| Compound | Symmetry | Method | Ratio of absorption cross-section to particle volume for a small sphere suspended in water at wavelengths of 400 to 700 nm [μm²/μm³] | Ratio of absorption cross-section to particle volume for a small sphere suspended in water at wavelengths of 700 to 1350 nm [μm²/μm³] |
|---|---|---|---|---|
| YAgO | Cmce, No. 64 | r2SCAN meta-GGA | 42 | 7.6 |
| CaAgBi | P63/mmc, No. 194 | r²SCAN+rVV10 | 10 | 1.8 |
| Sr2Ir3As4 | Fmmm, No. 69 | r2SCAN meta-GGA | 8.6 | 3.2 |
| TiPdPtIn | F-43m | r2SCAN meta-GGA | 14 | 6.7 |
| TiNbWIr | F-43m | r2SCAN meta-GGA | 8.0 | 2.1 |
| Sr2Ir3PdSn4 | P-4m2, No. 115 | r2SCAN meta-GGA | 28 | 5.7 |
| Sc3MgN | Pm-3m | r2SCAN meta-GGA | 16 | 5.7 |
| SrRh3C | Pm-3m, No. 221 | r2SCAN meta-GGA | 16 | 4.1 |
| Y2GaSb | Cmcm | r²SCAN+rVV10 | 15 | 6.1 |
| LaAlSn | I41md | r2SCAN meta-GGA | 14 | 6.1 |
| CoNiP | P4/nmm, No. 129 | r2SCAN meta-GGA | 15 | 3.8 |
| Ca2LaZn2Ga2 | R-3m | r2SCAN meta-GGA | 27 | 6.0 |